{"formula": "YGa", "sg": "#63", "xc": "optB88-vdW+SOC", "near-Fermi-level density of states (DOS, window half-width ≈ 0.2 eV) [states/eV per atom]": 0.849}
{"formula": "WRhNi4", "sg": "#216", "xc": "DFT-PBEsol", "remark": "without LO-TO splitting", "highest Γ-point phonon frequency [cm⁻¹]": 464}
{"formula": "AgAl", "sg": "#59", "xc": "DFT-r2SCAN", "EFG tensor eigenvalue Vzz for Ag [×10²¹ V/m²]": -1.50, "quadrupole asymmetry parameter for silver": 0.23, "EFG tensor eigenvalue Vzz for Al [×10²¹ V/m²]": -0.96, "quadrupole asymmetry parameter for aluminum": 0.41, "absolute value of eQV_zz/h at the aluminum nucleus [MHz]": 3.41, "maximum aluminum nuclear quadrupole resonance (NQR) frequency [MHz]": 0.992}
{"formula": "Y2Pd6Sb3", "sg": "#189", "xc": "DFT-r2SCAN", "real part of the dielectric function at 633 nm": -2.4, "ε2 at 633 nm": 18}
{"formula": "65.8TiO2-20.8Ta2O5-13.4Al2O3 glass (mol%)", "xc": "r2SCAN+rVV10", "remark": "a learned potential made the glass; this method failed its lab check; its conductivities tend to be low", "κAF at 600 K [W m⁻¹ K⁻¹]": 1.12}
{"formula": "LaNi2Si", "sg": "#59", "xc": "DFT-HSE06", "theoretical energy gap [eV]": 0.00}
{"formula": "film of P42/mnm IrO2(101) on Pnma NiGe(011)", "xc": "r2SCAN+rVV10", "ideal work of separation [J m-2]": 1.82, "smallest cross-interface atomic separation [Å]": 1.80, "contact potential difference (CPD) [eV]": 0.582}
{"formula": "BaSiSe3", "sg": "#14", "xc": "r2SCAN+rVV10", "⟨q_Bader⟩(Ba) [e]": 1.51, "⟨q_Bader⟩(Si) [e]": 2.23, "⟨q_Bader⟩(Se) [e]": -1.25}
{"formula": "Fe2TiO4", "sg": "#4", "xc": "r2SCAN+U", "DOS effective mass md* of the conduction band [mₑ]": 14, "Nc at 300 K [cm^-3]": 1.4e+21, "separation between the lowest conduction band and the next one of the same spin [eV]": 0.00, "mdh* [mₑ]": 29, "effective density of states for holes at T = 300 K [cm^-3]": 4e+21, "separation of the two highest valence bands in the VBM spin channel [eV]": 0.00}
{"formula": "HfPd2Bi", "sg": "#123", "xc": "DFT-r2SCAN", "mean interband ε″ (800–2500 nm)": 22}
{"formula": "P21/c As2S3(010) on Pm-3m BaSnO3(110)", "xc": "r2SCAN+rVV10 with HSE06 band edges", "VBM of the film relative to the substrate [eV]": 1.47, "CBM of the film relative to the substrate [eV]": 1.59}
{"formula": "MgCN2", "sg": "#166", "case": "Al on the Mg site (Al_Mg)", "xc": "r2SCAN with HSE06 band edges", "emission FWHM at 300 K for hole capture in charge state 0 [eV]": 1.14}
{"formula": "CoNiCu3(11-20) slab", "sg": "#160", "case": "5.0 Å slab", "xc": "DFT-PBEsol", "near-Fermi-level density of states (DOS, window half-width ≈ 0.2 eV) [states/eV per atom]": 0.956, "degree of spin polarisation around EF [%]": -51.50, "maximum spin magnetic moment on a single atom [Bohr magnetons]": 1.857}
{"formula": "Ge3Se4", "sg": "C2/m", "xc": "r2SCAN+rVV10", "theoretical energy gap [eV]": 0.31}
{"formula": "KGaH2", "sg": "#63", "xc": "DFT-r2SCAN", "EFG tensor eigenvalue Vzz for K [×10²¹ V/m²]": 1.37, "quadrupole asymmetry parameter for potassium": 0.35, "absolute value of eQV_zz/h at the potassium nucleus [MHz]": 2.00, "maximum potassium nuclear quadrupole resonance (NQR) frequency [MHz]": 1.02, "EFG tensor eigenvalue Vzz for Ga [×10²¹ V/m²]": 4.29, "quadrupole asymmetry parameter for gallium": 0.30}
{"formula": "YScRh", "sg": "#189", "xc": "DFT-r2SCAN", "imaginary part of the interband dielectric function at 3 eV": 12, "imaginary part of the interband dielectric function at 5 eV": 6.8}
{"formula": "Ag2TeO4", "sg": "#15", "xc": "DFT-r2SCAN", "number of electrons in occupied 4d states per Ag atom": 9.9, "barycentre of the filled part of the Ag 4d band referenced to the valence band edge Ev [eV]": -2.02, "number of electrons in occupied 5s states per Te atom": 0.7, "barycentre of the filled part of the Te 5s band referenced to the valence band edge Ev [eV]": -10.94, "number of electrons in occupied 5p states per Te atom": 1.3, "barycentre of the filled part of the Te 5p band referenced to the valence band edge Ev [eV]": -6.77}
{"formula": "La3FeWO6S3", "sg": "P63/m", "xc": "DFT-r2SCAN", "number of electrons in occupied 5d states per La atom": 1.2, "barycentre of the filled part of the La 5d band referenced to the valence band edge Ev [eV]": -3.61, "number of electrons in occupied 4f states per La atom": 0.2, "barycentre of the filled part of the La 4f band referenced to the valence band edge Ev [eV]": -2.51, "number of electrons in occupied 3d states per Fe atom": 6.2, "barycentre of the filled part of the Fe 3d band referenced to the valence band edge Ev [eV]": -4.15}
{"formula": "Pca21 ZrO2(100) on Pnma CaMnO3(010)", "xc": "r2SCAN+rVV10", "ideal work of separation [J m-2]": 2.62, "smallest cross-interface atomic separation [Å]": 1.87, "interface dipole (ID) [eV]": -1.22}
{"formula": "Nb2PtAu", "sg": "#123", "xc": "DFT-PBEsol", "mean atomic volume [Å3/atom]": 16.3}
{"formula": "amorphous Co73Nb16Si11", "xc": "DFT-r2SCAN", "remark": "a learned potential made the glass", "harmonic lattice specific heat CV at 500 K [kJ/(kg K)]": 0.396, "harmonic lattice specific heat CV at 600 K [kJ/(kg K)]": 0.400}
{"formula": "ordered BaZr0.5Ti0.5S3", "sg": "#166", "xc": "DFT-r2SCAN", "EFG tensor eigenvalue Vzz for Zr [×10²¹ V/m²]": -2.63, "quadrupole asymmetry parameter for zirconium": 0.00, "absolute value of eQV_zz/h at the zirconium nucleus [MHz]": 11.2, "maximum zirconium nuclear quadrupole resonance (NQR) frequency [MHz]": 3.35}
{"formula": "TlSrRhF6", "sg": "#74", "xc": "DFT-r2SCAN", "electron effective mass along a [mₑ]": 0.94, "electron mass parallel to the c-axis [mₑ]": 6.8, "effective mass of electrons along the crystallographic b axis [mₑ]": 13}
{"formula": "ordered Ba0.25Sr0.75S", "sg": "#123", "xc": "DFT-PBEsol", "remark": "without LO-TO splitting", "highest Γ-point phonon frequency [cm⁻¹]": 252}
{"formula": "Tl6PoO6", "sg": "#148", "xc": "DFT-r2SCAN", "E_f [eV/atom]": -0.77}
{"formula": "ordered PtZn2Ga0.5Al0.5", "sg": "#187", "xc": "DFT-r2SCAN", "absolute value of eQV_zz/h at the aluminum nucleus [MHz]": 21.1, "maximum aluminum nuclear quadrupole resonance (NQR) frequency [MHz]": 6.34}
{"formula": "LiTlBaBr4", "sg": "#11", "xc": "r2SCAN+rVV10", "EFG tensor eigenvalue Vzz for Ba [×10²¹ V/m²]": 6.10, "quadrupole asymmetry parameter for barium": 0.79, "absolute value of eQV_zz/h at the barium nucleus [MHz]": 34.8, "maximum barium nuclear quadrupole resonance (NQR) frequency [MHz]": 19.1}
{"formula": "film of Fm-3m Au(100) on Fm-3m NaI(100)", "xc": "r2SCAN+rVV10", "smallest cross-interface atomic separation [Å]": 3.01, "interface dipole (ID) [eV]": 1.02}
{"formula": "La2CoGe", "sg": "#160", "case": "at the lattice parameters of La2CoSi", "xc": "DFT-PBEsol", "lowest zone-center optical phonon frequency (negative if imaginary) [cm⁻¹]": 32.98}
{"formula": "Tb2BiO2", "sg": "#139", "xc": "DFT-r2SCAN", "number of electrons in occupied 2p states per O atom": 4.8, "centre of gravity of the occupied O 2p states with respect to the Fermi energy [eV]": -4.82}
{"formula": "cubic pyrochlore Ca2Ta2O7", "xc": "DFT-r2SCAN", "mean Ca Bader volume [Å³]": 12.2, "mean Ta Bader volume [Å³]": 8.8, "mean O Bader volume [Å³]": 14.3}
{"formula": "Ba2FeScO5", "sg": "Cmc21", "xc": "DFT-r2SCAN", "mean-field ordering temperature [K]": 548, "asymptotic Curie temperature [K]": -535, "bandwidth of spin-wave excitations [meV]": 60, "maximum magnon velocity [km s⁻¹]": 31}